Crystal & Space group & Functional & Remark & Result \\
\hline
thallium sulfide (Tl2S) & P63/mmc, #194 & PBE+D3 & - & conventional cell volume (Z = 2) 166.6 Å³; volume per atom 27.77 Å³ \\
tungsten nitride (W2N) & P63/mmc, #194 & PET-MAD-S 1.6 (machine-learned potential) & - & cell volume 72.60 Å³; number of formula units Z 2 \\
SnPt3SSe7 & Pm & r2SCAN+D3(BJ)-ATM & doubtful: it relaxed to a cell whose proportions differ from the given one's by over 8% & cell volume (Z = 1) 272.8 Å³; volume per atom 22.73 Å³ \\
InGaPBi & R3m, #160 & PBE+D3(BJ) & - & cell volume V (hexagonal axes) 345.3 Å³; number of formula units Z 3 \\